First-principles data

orthorhombic Ti-Cr-Rh compound Ti3CrRh2 [Cmmm, #65]; DFT (r2SCAN); imaginary part of the dielectric constant due to interband transitions at 3 eV: 17; imaginary part of the dielectric constant due to interband transitions at 5 eV: 12
orthorhombic Ca-Au-Sn compound CaAuSn [Pnma, #62]; DFT (r2SCAN); imaginary part of the dielectric constant due to interband transitions at 3 eV: 13; imaginary part of the dielectric constant due to interband transitions at 5 eV: 5.6
Cs3CaIn2Br9 [P-3m1]; r2SCAN+rVV10; imaginary part of the dielectric constant due to interband transitions at 3 eV: 0.06; imaginary part of the dielectric constant due to interband transitions at 5 eV: 1.6
cubic Ta6PtSb (tantalum platinum antimonide) [Pm-3, #200]; DFT (r2SCAN); imaginary part of the dielectric constant due to interband transitions at 3 eV: 20; imaginary part of the dielectric constant due to interband transitions at 5 eV: 13
Ta5Mo4Pd [P4/mmm]; DFT (r2SCAN); imaginary part of the dielectric constant due to interband transitions at 0.5 eV: 101; imaginary part of the dielectric constant due to interband transitions at 0.75 eV: 71; imaginary part of the dielectric constant due to interband transitions at 1 eV: 50; imaginary part of the dielectric constant due to interband transitions at 1.25 eV: 39; imaginary part of the dielectric constant due to interband transitions at 1.5 eV: 33; imaginary part of the dielectric constant due to interband transitions at 2 eV: 25
hexagonal ScSe (scandium selenide) [P-6m2, #187]; DFT (r2SCAN); imaginary part of the dielectric constant due to interband transitions at 3 eV: 6.1; imaginary part of the dielectric constant due to interband transitions at 5 eV: 12
hexagonal Y-Ni-Rh-In compound Y3NiRh2In3 [P-62m, #189]; DFT (r2SCAN); imaginary part of the dielectric constant due to interband transitions at 0.5 eV: 72; imaginary part of the dielectric constant due to interband transitions at 0.75 eV: 50; imaginary part of the dielectric constant due to interband transitions at 1 eV: 37; imaginary part of the dielectric constant due to interband transitions at 1.25 eV: 28; imaginary part of the dielectric constant due to interband transitions at 1.5 eV: 20; imaginary part of the dielectric constant due to interband transitions at 2 eV: 17
rhombohedral SrPd12P6 (strontium palladium phosphide) [R-3m, #166]; DFT (r2SCAN); imaginary part of the dielectric constant due to interband transitions at 0.5 eV: 52; imaginary part of the dielectric constant due to interband transitions at 0.75 eV: 50; imaginary part of the dielectric constant due to interband transitions at 1 eV: 38; imaginary part of the dielectric constant due to interband transitions at 1.25 eV: 23; imaginary part of the dielectric constant due to interband transitions at 1.5 eV: 23; imaginary part of the dielectric constant due to interband transitions at 2 eV: 13
tetragonal W-Ga compound W2Ga5 [P4/mbm, #127]; DFT (r2SCAN); imaginary part of the dielectric constant due to interband transitions at 0.5 eV: 76; imaginary part of the dielectric constant due to interband transitions at 0.75 eV: 49; imaginary part of the dielectric constant due to interband transitions at 1 eV: 38; imaginary part of the dielectric constant due to interband transitions at 1.25 eV: 32; imaginary part of the dielectric constant due to interband transitions at 1.5 eV: 26; imaginary part of the dielectric constant due to interband transitions at 2 eV: 24
LuCu4Al8 [I4/mmm]; DFT (r2SCAN); imaginary part of the dielectric constant due to interband transitions at 0.5 eV: 81; imaginary part of the dielectric constant due to interband transitions at 0.75 eV: 78; imaginary part of the dielectric constant due to interband transitions at 1 eV: 59; imaginary part of the dielectric constant due to interband transitions at 1.25 eV: 52; imaginary part of the dielectric constant due to interband transitions at 1.5 eV: 42; imaginary part of the dielectric constant due to interband transitions at 2 eV: 34
monoclinic IrY4SeS2 [P2/m, #10]; DFT (r2SCAN); imaginary part of the dielectric constant due to interband transitions at 0.5 eV: 47; imaginary part of the dielectric constant due to interband transitions at 0.75 eV: 19; imaginary part of the dielectric constant due to interband transitions at 1 eV: 7.8; imaginary part of the dielectric constant due to interband transitions at 1.25 eV: 5.4; imaginary part of the dielectric constant due to interband transitions at 1.5 eV: 3.9; imaginary part of the dielectric constant due to interband transitions at 2 eV: 3.0
trigonal BaSrCu2Ge2 (barium strontium copper germanide) [P-3m1, #164]; DFT (r2SCAN); imaginary part of the dielectric constant due to interband transitions at 3 eV: 3.0; imaginary part of the dielectric constant due to interband transitions at 5 eV: 5.8